* Mn3B7O13F boracite, evaluated at temperature T = 300 K: r2SCAN+U frequency below which heat is carried (50%) 78 cm-1, frequency below which heat is carried (90%) 210 cm-1
* CuCoO3 (R-3), at 300 K: r2SCAN+U frequency below which heat is carried (50%) 101 cm-1, frequency below which heat is carried (90%) 209 cm-1
* Al3Li4Ge3O12Cl (P-43n), evaluated at temperature T = 300 K: DFT-r2SCAN frequency below which heat is carried (50%) 46 cm-1, frequency below which heat is carried (90%) 92 cm-1
* Ta2BaO6 (C2/m), evaluated at temperature T = 300 K: DFT-r2SCAN frequency below which heat is carried (50%) 50 cm-1, frequency below which heat is carried (90%) 319 cm-1
* CdCu2SiTe2S2 (Fmm2), evaluated at temperature T = 300 K: DFT-r2SCAN frequency below which heat is carried (50%) 29 cm-1, frequency below which heat is carried (90%) 61 cm-1
* Y3AlVS7 (P63), at 600 K: DFT-r2SCAN frequency below which heat is carried (50%) 45 cm-1, frequency below which heat is carried (90%) 134 cm-1
* MgMn2SnO6 (R3), at 300 K: r2SCAN+U frequency below which heat is carried (50%) 70 cm-1, frequency below which heat is carried (90%) 159 cm-1
* cubic spinel Zn2GeO4 (Fd-3m), evaluated at temperature T = 600 K: DFT-r2SCAN frequency below which heat is carried (50%) 72 cm-1, frequency below which heat is carried (90%) 172 cm-1
* MgP2 (Cmce), evaluated at temperature T = 600 K: DFT-r2SCAN frequency below which heat is carried (50%) 68 cm-1, frequency below which heat is carried (90%) 180 cm-1
* BaCoP2O7 (P-1), at 300 K: r2SCAN+U frequency below which heat is carried (50%) 49 cm-1, frequency below which heat is carried (90%) 175 cm-1
* η′-Sn5Cu6, evaluated at temperature T = 300 K: DFT-r2SCAN frequency below which heat is carried (50%) 39 cm-1, frequency below which heat is carried (90%) 94 cm-1
* Co3V (Pm-3m), evaluated at temperature T = 600 K: DFT-r2SCAN frequency below which heat is carried (50%) 171 cm-1, frequency below which heat is carried (90%) 224 cm-1
* Th3P4-type Th3As4, evaluated at temperature T = 300 K: r2SCAN+rVV10 frequency below which heat is carried (50%) 53 cm-1, frequency below which heat is carried (90%) 106 cm-1
* TiRh3 (Pm-3m), at 300 K: DFT-r2SCAN frequency below which heat is carried (50%) 133 cm-1, frequency below which heat is carried (90%) 184 cm-1
* ZnRb2GeSe4 (I-42m), evaluated at temperature T = 300 K: r2SCAN+rVV10 frequency below which heat is carried (50%) 43 cm-1, frequency below which heat is carried (90%) 122 cm-1
* ZnSrAs2O7 (P21/c), evaluated at temperature T = 600 K: DFT-r2SCAN frequency below which heat is carried (50%) 47 cm-1, frequency below which heat is carried (90%) 137 cm-1
* LiCu2SbS4 (I-42m), at 300 K: DFT-r2SCAN frequency below which heat is carried (50%) 33 cm-1, frequency below which heat is carried (90%) 61 cm-1
* Ga2Se2S (Imm2), evaluated at temperature T = 300 K: r2SCAN+rVV10 frequency below which heat is carried (50%) 52 cm-1, frequency below which heat is carried (90%) 97 cm-1